First-principles data

At the r2SCAN+rVV10 level, Ge35Sb15S50 glass (remark: a learned potential made the glass) shows a phonon contribution to the entropy at 300 K of 4.14 k_B per atom and an E_ZPE of 35.1 meV/atom. According to PBEsol+DMFT, the calcium palladium nickel phosphide CaPdNiP2 (space group I-4m2, #119) (+3.6% strain along [001], no Poisson relaxation) has a Sommerfeld constant of 6.745 mJ/(mol K²). According to PBEsol+DMFT, Hf3Mn2Ag (space group P4/mmm) (at 15 GPa) has a Sommerfeld constant of 13.776 mJ/(mol K²). According to r2SCAN meta-GGA, the dysprosium platinum germanide DyPtGe2 (space group Immm, #71) (remark: 4f levels left out) has a convex hull distance ΔE_hull of 0.0 meV/atom, a density of states at the Fermi energy of 0.27 per eV per atom, a band value of the electronic specific heat coefficient of 2.48 mJ/(mol K²), a crystal density of 10.87 g/cm3 and a ΔEf with SOC of -0.924 eV per atom. At the r2SCAN meta-GGA level, the tantalum vanadium antimonide Ta2VSb (space group Ama2, #40) shows a convex hull distance ΔE_hull of 34 meV/atom, a cohesive energy Ec of 5.95 eV per atom, a density of states at the Fermi energy of 0.36 per eV per atom, a band value of the electronic specific heat coefficient of 3.36 mJ/(mol K²), a crystal density of 12.88 g/cm3 and a ΔEf with SOC of -0.171 eV per atom. According to PBEsol+DMFT, Cu3Au-type PtNi3 has a Sommerfeld constant of 38.556 mJ/(mol K²). According to r2SCAN meta-GGA, the niobium manganese boride NbMn3B2 (space group P6/mmm, #191) has a convex hull distance ΔE_hull of 217 meV/atom, a cohesive energy Ec of 4.97 eV per atom, a density of states at the Fermi energy of 0.52 per eV per atom, a band value of the electronic specific heat coefficient of 7.32 mJ/(mol K²) and a crystal density of 7.19 g/cm3. According to PBEsol+DMFT, the titanium aluminum carbide TiAlC2 (space group P4/mmm, #123) (fixed HfAlC2 cell) has a Sommerfeld constant of 5.720 mJ/(mol K²). According to r2SCAN meta-GGA, Zr8FeIr3 (space group C222) has a convex hull distance ΔE_hull of 52 meV/atom, a cohesive energy Ec of 6.51 eV per atom, a density of states at the Fermi energy of 0.79 per eV per atom, a band value of the electronic specific heat coefficient of 22.4 mJ/(mol K²), a crystal density of 9.38 g/cm3 and a ΔEf with SOC of -0.548 eV per atom. At the r2SCAN meta-GGA level, Cu10Sb3 shows a ΔV/V on formation from the elements of -11.7 %, a formation energy (E_form) of 108.0 kJ/mol, an energy above competing phases of 108 kJ/mol, a Young modulus of 92.3 GPa, a B of 114 GPa and a modulus of rigidity (G) of 34 GPa. According to PBEsol+DMFT, ordered Pd2NiSi2.5Ge1.5 (space group Cm, #8) has a Sommerfeld constant of 4.851 mJ/(mol K²). At the r2SCAN meta-GGA level, intermetallic Sr2PdPtSn4 (space group Amm2, #38) shows a convex hull distance ΔE_hull of 17 meV/atom, a cohesive energy Ec of 4.05 eV per atom, a density of states at the Fermi energy of 0.32 per eV per atom, a band value of the electronic specific heat coefficient of 5.92 mJ/(mol K²), a crystal density of 7.79 g/cm3 and a ΔEf with SOC of -0.736 eV per atom. At the PBEsol+DMFT level, the (11-20) surface of RuCo2Ni (space group R3m) (3.8 Å film) shows a Sommerfeld constant of 75.68 mJ/(mol K²). According to r2SCAN meta-GGA, the platinum gallium antimonide Pt4GaSb (space group P4/mmm, #123) has a convex hull distance ΔE_hull of 28 meV/atom, a cohesive energy Ec of 5.12 eV per atom, a density of states at the Fermi energy of 0.29 per eV per atom, a band value of the electronic specific heat coefficient of 4.14 mJ/(mol K²), a crystal density of 15.02 g/cm3 and a ΔEf with SOC of -0.390 eV per atom. According to r2SCAN+rVV10, monoclinic GaTe (space group C2/m) has a lattice vibrational entropy at 50 K of 13.8 J/(mol K), a lattice vibrational entropy at 100 K of 33.6 J/(mol K), a lattice vibrational entropy at 200 K of 62.2 J/(mol K), a lattice vibrational entropy at 298 K of 81.0 J/(mol K), a lattice vibrational entropy at 600 K of 115.0 J/(mol K) and a lattice vibrational entropy at 1000 K of 140.4 J/(mol K). In the lab, GaTe (C2/m) shows a standard entropy of 85.4 J/(mol K) (298 K, calorimetry). According to r2SCAN meta-GGA, the lanthanum aluminum silicide LaAlSi (space group P-6m2, #187) has a convex hull distance ΔE_hull of 13 meV/atom, a cohesive energy Ec of 4.80 eV per atom, a density of states at the Fermi energy of 0.23 per eV per atom, a band value of the electronic specific heat coefficient of 1.59 mJ/(mol K²) and a crystal density of 4.64 g/cm3. At the r2SCAN, harmonic, at constant volume level, C4 O1 Zr5 (space group R-3m, #166) shows a constant-volume heat capacity at 298 K (r2SCAN, harmonic approximation) of 195 J/(mol K). At the PET-OMAD-S (machine-learned potential) level, stannite-type Ag2ZnSnS4 shows a lowest zone-center optical phonon frequency (negative if imaginary) of 50.54 cm-1, an average linear CTE at 300 K of 4.955 10⁻⁶/K, a Grüneisen parameter at 300 K of 0.547, an isobaric heat capacity Cp at T = 300 K of 184.88 J/(mol K) and a S(298.15 K) of 290.40 J/(mol K). At the r2SCAN meta-GGA level, Cu8SeS5 (space group F-43m) shows a convex hull distance ΔE_hull of 65 meV/atom, a cohesive energy Ec of 3.66 eV per atom, a density of states at the Fermi energy of 0.26 per eV per atom, a band value of the electronic specific heat coefficient of 8.7 mJ/(mol K²) and a crystal density of 5.34 g/cm3. According to r2SCAN meta-GGA, the neodymium palladium scandium selenide NdPdScSe3 (space group P21/m, #11) has a convex hull distance ΔE_hull of 31 meV/atom, a density of states at the Fermi energy of 0.08 per eV per atom, a band value of the electronic specific heat coefficient of 1.08 mJ/(mol K²) and a crystal density of 6.65 g/cm3. At the r2SCAN meta-GGA level, intermetallic Y5Pd2Al (space group I4/mcm, #140) shows a convex hull distance ΔE_hull of 21 meV/atom, a cohesive energy Ec of 4.63 eV per atom, a density of states at the Fermi energy of 0.94 per eV per atom, a band value of the electronic specific heat coefficient of 17.76 mJ/(mol K²) and a crystal density of 5.57 g/cm3. At the r2SCAN meta-GGA level, intermetallic Zr5RuRh4 (space group P4/mmm, #123) shows a convex hull distance ΔE_hull of 62 meV/atom, a cohesive energy Ec of 6.43 eV per atom, a density of states at the Fermi energy of 0.84 per eV per atom, a band value of the electronic specific heat coefficient of 19.9 mJ/(mol K²) and a crystal density of 9.15 g/cm3. According to r2SCAN meta-GGA, A15 Nb3Te has a convex hull distance ΔE_hull of 29 meV/atom, a cohesive energy Ec of 5.62 eV per atom, a density of states at the Fermi energy of 0.51 per eV per atom, a band value of the electronic specific heat coefficient of 4.76 mJ/(mol K²), a crystal density of 9.22 g/cm3 and a ΔEf with SOC of -0.224 eV per atom. At the r2SCAN meta-GGA level, the tantalum manganese carbide Ta3Mn3C (space group I41md, #109) shows a convex hull distance ΔE_hull of 20 meV/atom, a cohesive energy Ec of 6.20 eV per atom, a density of states at the Fermi energy of 0.37 per eV per atom, a band value of the electronic specific heat coefficient of 6.16 mJ/(mol K²), a crystal density of 12.21 g/cm3 and a ΔEf with SOC of -0.323 eV per atom. According to r2SCAN meta-GGA, La2Ag7Al3 (space group P2/m) has a convex hull distance ΔE_hull of 4 meV/atom, a cohesive energy Ec of 3.54 eV per atom, a density of states at the Fermi energy of 0.43 per eV per atom, a band value of the electronic specific heat coefficient of 12.1 mJ/(mol K²) and a crystal density of 7.55 g/cm3. According to r2SCAN+U, Bi1 Co1 O6 Sb1 (space group P42nm, #102) has a heat capacity at 50 K and constant volume of 23.4 J/(mol K), a heat capacity at 100 K and constant volume of 70.2 J/(mol K), a heat capacity at 200 K and constant volume of 135.9 J/(mol K), a heat capacity at 298 K and constant volume of 171.9 J/(mol K), a heat capacity at 600 K and constant volume of 207.9 J/(mol K) and a heat capacity at 1000 K and constant volume of 218.7 J/(mol K). According to PBEsol+DMFT, a (001) film of intermetallic NiAu2 (≈13-Å-thick layer) has a Sommerfeld constant of 12.540 mJ/(mol K²). According to PBEsol+DMFT, hcp Ru has a Sommerfeld constant of 2.200 mJ/(mol K²). As measured, it has a Sommerfeld coefficient of 2.8 mJ/(mol K²) (A3). At the r2SCAN meta-GGA level, the barium silver manganese selenide BaAgMnSe3 (space group P21/m, #11) shows a convex hull distance ΔE_hull of 75 meV/atom, a cohesive energy Ec of 3.72 eV per atom, a density of states at the Fermi energy of 0.25 per eV per atom, a band value of the electronic specific heat coefficient of 3.54 mJ/(mol K²) and a crystal density of 5.97 g/cm3. At the PBEsol+DMFT level, intermetallic Mg7ScRh2Ag6 (space group I4mm, #107) shows a Sommerfeld constant of 13.07 mJ/(mol K²). According to r2SCAN+rVV10, 55HfO2–45SiO2 glass (mol%) (remark: a learned potential made the glass) has a phonon contribution to the entropy at 300 K of 2.13 k_B per atom and an E_ZPE of 84.0 meV/atom. At the r2SCAN+U level, the magnesium nickel iron oxide MgNiFe4O8 (space group C2/m, #12) shows a lattice vibrational entropy at 50 K of 7 J/(mol K), a lattice vibrational entropy at 100 K of 39 J/(mol K), a lattice vibrational entropy at 200 K of 137 J/(mol K), a lattice vibrational entropy at 298 K of 231 J/(mol K), a lattice vibrational entropy at 600 K of 441 J/(mol K) and a lattice vibrational entropy at 1000 K of 610 J/(mol K).